Computed values

- Sr2NbIrO6 in Fm-3m: PBEsol (remark: without LO-TO splitting) highest phonon wavenumber at q = 0 (without LO–TO splitting) 842 cm-1